Calculated properties

Within r2SCAN, RaNiO3 (R-3m) is found to have a unit-cell volume (hexagonal axes) of 603.0 Å³ and a number of formula units Z of 9.
PtMnSb (F-43m, #216) was studied in r2SCAN, where its unit-cell volume (Z = 4) equals 239.8 Å³ and its volume per atom equals 19.98 Å³.
Tl2O (R-3m) was studied in MACE-MPA-0 (a learned potential that was trained on PBE), at its own relaxed structure and not DFT's, where its unit-cell volume (hexagonal axes, Z = 6) equals 479.3 Å³.
Within r2SCAN, BiCuYb (P63mc, #186) is found to have a unit-cell volume (Z = 2) of 138.7 Å³ and a volume per atom of 23.12 Å³.
Within r2SCAN, TiTeSe (P3m1) is found to have a unit-cell volume (3 atoms) of 78.12 Å³.
Ag2BrI (P4/mmm) was studied in PBEsol, where its unit-cell volume (4 atoms) equals 100.1 Å³.
Sn2GePb7 (Imm2, #44) was studied in PBEsol, where its unit-cell volume equals 758.1 Å³ and its number of formula units Z equals 2.
C6H10 (P-1, #2) was studied in r2SCAN+rVV10, where its unit-cell volume (Z = 2) equals 239.7 Å³ and its volume per atom equals 7.490 Å³.